First-principles data

- Cr1 I1 Se1 [P2<sub>1</sub>/m]: r²SCAN (remark: another spin order may be lower) total spin moment per formula unit 3.0 μB
- Ga2SbP [I-42d]: r²SCAN+rVV10 total spin moment per formula unit 0.00 μB
- O8 V3 W1 [P2/m]: LDA (remark: another spin order may be lower) total spin moment per formula unit 3.89 μB
- Cu1 Ni10 Pd1 [P-6m2]: TM (remark: another spin order may be lower) total spin moment per formula unit 6.94 μB
- Co1 Cr1 Cu1 S4 [P222]: optPBE-vdW (remark: another spin order may be lower) total spin moment per formula unit 1.96 μB
- weberite-type Ca<sub>2</sub>Sb<sub>2</sub>O<sub>7</sub>: r²SCAN total spin moment per formula unit 0.00 μB
- Ag1 F4 Ho1 [I4<sub>1</sub>/amd]: r²SCAN (remark: 4f moments left out) total spin moment per formula unit 0.00 μB
- Fe1 O6 Sn2 Zn1 [R3]: GGA-PBEsol (remark: another spin order may be lower) total spin moment per formula unit 4.11 μB
- Fe1 Ni5 [C2/m]: r²SCAN total spin moment per formula unit 6.47 μB
- MnO2 [Pbcn]: r²SCAN total spin moment per formula unit 0.00 μB
- Al1 Sc2 [P6<sub>3</sub>/mmc]: SCAN total spin moment per formula unit 0.83 μB
- Co1 Fe5 Zn2 [Pbam]: BEEF-vdW (remark: another spin order may be lower) total spin moment per formula unit 14.06 μB